First-principles data

Q: What does r²SCAN give for Co₄Ge₄Y₃ (Immm)?
A: The shortest Co–Ge bond length is 2.32 Å, the shortest Y–Ge bond length is 3.02 Å and the shortest Y–Co bond length is 3.05 Å.

Task: estimate the r2SCAN+rVV10 result for BaS₂Sr (P4/mmm).
Answer: shortest Ba–S bond length 3.11 Å and shortest Sr–S bond length 3.11 Å

Q: What does r²SCAN give for AlInN₂V₄ (P-6m2)?
A: The shortest V–N bond length is 2.01 Å, the shortest V–Al bond length is 2.74 Å and the shortest V–In bond length is 2.90 Å.

Task: estimate the r²SCAN result for KNaPuF6 (P-31c).
Answer: shortest Pu–F bond length 2.16 Å, shortest Na–F bond length 2.30 Å and shortest K–F bond length 2.67 Å

Q: What does r²SCAN give for Mo₄W (C2/m)?
A: The Mo–Mo nearest-neighbor distance is 2.73 Å and the W–W nearest-neighbor distance is 2.73 Å.

Q: What does r2SCAN+rVV10 give for FrCuCmS₃ (Cmcm)?
A: The shortest Cu–S bond length is 2.29 Å, the dNN(Cm–S) is 2.72 Å and the shortest Fr–S bond length is 3.59 Å.

Task: estimate the r2SCAN+U result for MgO₄V₂ (P1).
Answer: shortest V–O bond length 1.90 Å and shortest Mg–O bond length 1.96 Å

Q: What does r2SCAN+rVV10 give for BCsSe₃ (Cc)?
A: The shortest B–Se bond length is 2.04 Å and the shortest Cs–Se bond length is 3.61 Å.